Rb₂ScNpO₆ [Fm3̄m, No. 225] by r2SCAN => formation energy -2.8 eV/atom